Q: What does r2SCAN give for CsKCN2 (Cm)?
A: The energy above the hull (EAH) is 38 meV/atom, the cohesion energy is 4.29 eV per atom and the ρ is 3.21 g/cc.

Task: estimate the r2SCAN result for orthorhombic Y4Ti2Nb2O15 (Imm2, No. 44).
Answer: energy above the hull (EAH) 66 meV/atom, cohesion energy 7.02 eV per atom and ρ 5.48 g/cc

Q: What does r2SCAN give for tetragonal ZnGaAlSe4 (I-4, No. 82)?
A: The energy above the hull (EAH) is 2 meV/atom, the cohesion energy is 3.45 eV per atom and the ρ is 4.69 g/cc.

Q: What does r2SCAN give for rhombohedral LaNd3Al4O12 (R32, No. 155)?
A: The energy above the hull (EAH) is 2 meV/atom and the ρ is 6.77 g/cc.

Task: estimate the r²SCAN+rVV10 result for orthorhombic Fr6Te2Se (Immm, No. 71).
Answer: energy above the hull (EAH) 27 meV/atom, ρ 5.37 g/cc and E_form (SOC) -1.176 eV per atom

Q: What does r²SCAN+rVV10 give for ZnC2O4N4H6 (Pc)?
A: The energy above the hull (EAH) is 122 meV/atom, the cohesion energy is 4.32 eV per atom and the ρ is 2.58 g/cc.

Task: estimate the r²SCAN+rVV10 result for monoclinic RhTeCl (C2/m, No. 12).
Answer: energy above the hull (EAH) 0.0 meV/atom, cohesion energy 3.92 eV per atom, ρ 6.33 g/cc and E_form (SOC) -0.698 eV per atom

Task: estimate the r2SCAN result for monoclinic Li3CuZr2S6 (C2/m, No. 12).
Answer: energy above the hull (EAH) 59 meV/atom, cohesion energy 4.65 eV per atom and ρ 3.59 g/cc

Task: estimate the r²SCAN+U result for triclinic SrLa2Co3O9 (P1, No. 1).
Answer: energy above the hull (EAH) 20 meV/atom and ρ 6.69 g/cc

Q: What does r²SCAN+U+rVV10 give for monoclinic RbBiCuCl6 (C2, No. 5)?
A: The energy above the hull (EAH) is 53 meV/atom, the ρ is 3.44 g/cc and the E_form (SOC) is -1.196 eV per atom.

Q: What does r2SCAN give for tetragonal Cs2CaH2F2 (I4/mmm, No. 139)?
A: The energy above the hull (EAH) is 0.0 meV/atom, the cohesion energy is 3.40 eV per atom and the ρ is 3.63 g/cc.

Q: What does r2SCAN give for monoclinic Li5NpO6 (C2/m, No. 12)?
A: The energy above the hull (EAH) is 0.0 meV/atom, the cohesion energy is 4.90 eV per atom, the ρ is 5.38 g/cc and the E_form (SOC) is -2.494 eV per atom.

Q: What does r²SCAN+rVV10 give for rhombohedral CsErS2 (R-3m, No. 166) (remark: 4f levels left out)?
A: The energy above the hull (EAH) is 0.0 meV/atom and the ρ is 5.41 g/cc.

Task: estimate the r2SCAN result for monoclinic Pb2PtF8 (C2/m, No. 12).
Answer: energy above the hull (EAH) 8 meV/atom, cohesion energy 3.81 eV per atom, ρ 7.08 g/cc and E_form (SOC) -2.086 eV per atom

Task: estimate the r²SCAN+rVV10 result for monoclinic KIn3Cl6 (P2_1/c, No. 14).
Answer: energy above the hull (EAH) 29 meV/atom, cohesion energy 3.12 eV per atom and ρ 3.42 g/cc

Task: estimate the r2SCAN result for monoclinic KLaP4O12 (P2_1, No. 4).
Answer: energy above the hull (EAH) 0.0 meV/atom, cohesion energy 5.58 eV per atom and ρ 3.22 g/cc